First-principles data

Task: estimate the r²SCAN+U+rVV10 result for Fe2I8KSr (P1, #1).
Answer: modulus of the strontium nuclear quadrupole coupling e²Qq/h 22.2 MHz and highest NQR transition frequency for Sr 3.59 MHz

Task: estimate the r²SCAN+rVV10 result for Ba2ZnCl6 (P21/c).
Answer: modulus of the zinc nuclear quadrupole coupling e²Qq/h 9.10 MHz and highest NQR transition frequency for Zn 2.42 MHz

Q: What does r²SCAN give for MgPd7Sb2 (I4/mmm, #139)?
A: The modulus of the antimony nuclear quadrupole coupling e²Qq/h is 104 MHz and the highest NQR transition frequency for Sb is 31.3 MHz.

Q: What does r²SCAN give for AlPd5Sb (P4/mmm, #123)?
A: The modulus of the antimony nuclear quadrupole coupling e²Qq/h is 94.3 MHz and the highest NQR transition frequency for Sb is 28.3 MHz.

Task: estimate the r²SCAN result for TiV4Zr (I-4m2, #119).
Answer: modulus of the titanium nuclear quadrupole coupling e²Qq/h 14.7 MHz, highest NQR transition frequency for Ti 3.16 MHz, main component Vzz of the EFG tensor at V -1.46 ×10²¹ V/m², ηQ(V) 0.95, modulus of the vanadium nuclear quadrupole coupling e²Qq/h 1.84 MHz and highest NQR transition frequency for V 0.355 MHz

Q: What does r²SCAN give for CMgTiZr2 (P4/mmm, #123)?
A: The modulus of the zirconium nuclear quadrupole coupling e²Qq/h is 87.4 MHz, the highest NQR transition frequency for Zr is 26.2 MHz, the main component Vzz of the EFG tensor at Ti is -12.3 ×10²¹ V/m², the ηQ(Ti) is 0.00, the modulus of the titanium nuclear quadrupole coupling e²Qq/h is 73.6 MHz and the highest NQR transition frequency for Ti is 15.8 MHz.

Task: estimate the r²SCAN result for CCuMnSc2 (P4/mmm, #123).
Answer: modulus of the manganese nuclear quadrupole coupling e²Qq/h 140 MHz, highest NQR transition frequency for Mn 42.1 MHz, main component Vzz of the EFG tensor at Cu 1.02 ×10²¹ V/m², ηQ(Cu) 0.00, modulus of the copper nuclear quadrupole coupling e²Qq/h 5.42 MHz and highest NQR transition frequency for Cu 2.71 MHz

Task: estimate the r²SCAN result for CaO8TeV2 (C2/m, #12).
Answer: modulus of the vanadium nuclear quadrupole coupling e²Qq/h 2.17 MHz, highest NQR transition frequency for V 0.461 MHz, main component Vzz of the EFG tensor at Te 2.79 ×10²¹ V/m² and ηQ(Te) 0.00

Q: What does r²SCAN give for ThNi2Al3 (P6/mmm)?
A: The modulus of the nickel nuclear quadrupole coupling e²Qq/h is 2.41 MHz, the highest NQR transition frequency for Ni is 1.20 MHz, the main component Vzz of the EFG tensor at Al is -1.31 ×10²¹ V/m², the ηQ(Al) is 0.07, the modulus of the aluminum nuclear quadrupole coupling e²Qq/h is 4.66 MHz and the highest NQR transition frequency for Al is 1.40 MHz.

Task: estimate the r²SCAN result for AlCa3GaGe2 (Imm2, #44).
Answer: modulus of the aluminum nuclear quadrupole coupling e²Qq/h 4.29 MHz and highest NQR transition frequency for Al 1.16 MHz

Q: What does r²SCAN give for CaO6TeTi (P-31c, #163)?
A: The modulus of the titanium nuclear quadrupole coupling e²Qq/h is 13.0 MHz, the highest NQR transition frequency for Ti is 2.78 MHz, the main component Vzz of the EFG tensor at Te is 1.42 ×10²¹ V/m², the ηQ(Te) is 0.00, the main component Vzz of the EFG tensor at O is 9.12 ×10²¹ V/m² and the ηQ(O) is 0.30.

Q: What does r²SCAN give for La2Ru (P4_2/mnm, #136)?
A: The modulus of the ruthenium nuclear quadrupole coupling e²Qq/h is 24.0 MHz and the highest NQR transition frequency for Ru is 6.88 MHz.

Task: estimate the r²SCAN+rVV10 result for MnS3Sb (Pnma, #62).
Answer: modulus of the antimony nuclear quadrupole coupling e²Qq/h 273 MHz and highest NQR transition frequency for Sb 81.0 MHz

Task: estimate the r²SCAN+rVV10 result for Ag3Ba2InSb4 (P-4m2, #115).
Answer: modulus of the indium nuclear quadrupole coupling e²Qq/h 133 MHz and highest NQR transition frequency for In 22.2 MHz

Q: What does r²SCAN+rVV10 give for Ba2IrNiSi2 (P-4m2, #115)?
A: The modulus of the nickel nuclear quadrupole coupling e²Qq/h is 6.91 MHz, the highest NQR transition frequency for Ni is 3.46 MHz, the main component Vzz of the EFG tensor at Si is 1.56 ×10²¹ V/m² and the ηQ(Si) is 0.47.